{"formula": "CuHg2AlS4", "sg": "No. 82", "case": "Si(Al), growth conditions most conducive to defect formation", "xc": "r2SCAN with HSE06 band edges", "defect formation enthalpy with the Fermi energy at midgap [eV]": -0.05}
{"formula": "Sr2MgBiSb", "sg": "No. 36", "case": "C(Sb), growth conditions most conducive to defect formation", "xc": "r2SCAN+rVV10 with HSE06 band edges", "defect formation enthalpy with the Fermi energy at midgap [eV]": 3.10}
{"formula": "BaGa2As2", "sg": "P21/c", "case": "Si on As's site, site 4e at 0.24 0.68 0.05, in the growth that favours it most", "xc": "r2SCAN+rVV10 with HSE06 band edges", "remark": "further charges may be stable", "defect formation enthalpy with the Fermi energy at midgap [eV]": 0.54}
{"formula": "CdGeAsP", "sg": "No. 9", "case": "In(Cd), growth conditions most conducive to defect formation", "xc": "r2SCAN with HSE06 band edges", "remark": "further charges may be stable", "defect formation enthalpy with the Fermi energy at midgap [eV]": 0.22}
{"formula": "Ga(IO3)3", "sg": "No. 173", "case": "F(O), equilibrated with the material's decomposition phases, lattice site 6c (0.05, 0.22, 0.89)", "xc": "r2SCAN with HSE06 band edges", "defect formation enthalpy with the Fermi energy at midgap [eV]": 1.04}
{"formula": "BiSnBS4", "sg": "No. 4", "case": "Sn(Bi), growth conditions most conducive to defect formation", "xc": "r2SCAN+rVV10 with HSE06 band edges", "remark": "further charges may be stable", "defect formation enthalpy with the Fermi energy at midgap [eV]": 0.09}
{"formula": "ordered BeSe0.5S0.5", "sg": "No. 122", "case": "V(S), growth conditions most conducive to defect formation", "xc": "r2SCAN with HSE06 band edges", "remark": "further charges may be stable", "defect formation enthalpy with the Fermi energy at midgap [eV]": 2.85}
{"formula": "SrBi2O6", "sg": "No. 162", "case": "V(Bi), atomic chemical potentials pinned by the products of host decomposition", "xc": "r2SCAN with HSE06 band edges", "defect formation enthalpy with the Fermi energy at midgap [eV]": 3.09}
{"formula": "Bi10Mo3O24", "sg": "No. 5", "case": "V(Bi), Wyckoff position 4c at (0.24, 0.48, 0.81), growth conditions giving the defect its lowest formation energy", "xc": "r2SCAN with HSE06 band edges", "remark": "further charges may be stable", "defect formation enthalpy with the Fermi energy at midgap [eV]": 2.04}
{"formula": "ordered In0.25Al0.75P", "sg": "No. 215", "case": "V(Al), growth conditions most conducive to defect formation", "xc": "r2SCAN with HSE06 band edges", "defect formation enthalpy with the Fermi energy at midgap [eV]": 3.48}
{"formula": "MgSe2O5", "sg": "No. 60", "case": "V(O), Wyckoff 8d, x = 0.19, y = 0.21, z = 0.16, optimal growth conditions for forming this defect", "xc": "r2SCAN with HSE06 band edges", "remark": "further charges may be stable", "defect formation enthalpy with the Fermi energy at midgap [eV]": 1.40}
{"formula": "ZnRh2O4", "sg": "No. 227", "case": "Li(Zn), growth conditions most conducive to defect formation", "xc": "r2SCAN with HSE06 band edges", "remark": "further charges may be stable", "defect formation enthalpy with the Fermi energy at midgap [eV]": -0.29}